| Crystal | Method | Remark | Result | lab value |
|---|---|---|---|---|
| monolayer HfSe2 on Mo(110) | r2SCAN+rVV10 with HSE06 band edges | this method failed a lab check: a barrier's change between two contacts, against spectra | electron barrier 0.224 eV; hole barrier 0.912 eV | - |
| Pt<sub>3</sub>Pb/O-terminated diamond(001) Schottky junction | r2SCAN with HSE06 band edges | this method failed its lab check | electron barrier 1.58 eV; hole barrier 3.72 eV | - |
| MoN/AlSb(001) Schottky junction | r2SCAN with HSE06 band edges | this method failed a lab check: a barrier's change between two contacts on one III–V crystal; this method failed a lab check: a barrier's change between two nitrides or other such compounds on Si or Ge | electron barrier 0.87 eV; hole barrier 0.71 eV | - |
| Mo(110)/rock salt-type KBr(110) stack | r2SCAN+rVV10 with HSE06 band edges | - | electron barrier 1.46 eV | - |
| Au(111)/orthorhombic perovskite-type SrHfO<sub>3</sub>(001) stack | r2SCAN+rVV10 with HSE06 band edges | - | electron barrier 2.82 eV | - |
| Ag(111)/β-YF3-type YF<sub>3</sub>(111) stack | r2SCAN+rVV10 with HSE06 band edges | - | electron barrier 4.14 eV | - |
| P4/mmm TiAl(110) on P-3m1 SrMg2Sb2(0001) | r2SCAN+rVV10 with HSE06 band edges | this method failed a lab check: a barrier's change between two metals on one substrate | electron barrier 0.530 eV; hole barrier 0.765 eV | - |
| Pr<sub>0.8</sub>Al<sub>0.2</sub>O<sub>1.5</sub>/4H-SiC | r2SCAN with hybrid band edges | a learned potential made the glass; this method failed a lab check: barrier for electrons; 4f levels left out | electron barrier 0.188 eV | - |
| WGe2 on GaP(001) | r2SCAN with HSE06 band edges | this method failed a lab check: a barrier's change between two contacts on one III–V crystal; this method failed a lab check: a barrier's change between two nitrides or other such compounds on Si or Ge | electron barrier 0.88 eV; hole barrier 1.36 eV | - |
| Cu/CdSe(0001) Schottky junction | r2SCAN with HSE06 band edges | this method failed a lab check: a barrier's change between two contacts on one III–V crystal; this method failed a lab check: a barrier's change between two nitrides or other such compounds on Si or Ge | electron barrier -0.0652 eV; hole barrier 1.48 eV | Cu on CdSe: Schottky barrier for electrons 0.33 eV (298 K, vacuum-cleaved surface, photoresponse) |
| Au(001) on PbWO4(101) (scheelite structure) | r2SCAN+rVV10 with HSE06 band edges | - | electron barrier 2.58 eV | - |
| VNi<sub>2</sub>/diamond(110) Schottky junction | r2SCAN with HSE06 band edges | this method failed its lab check | electron barrier 4.11 eV; hole barrier 1.18 eV | - |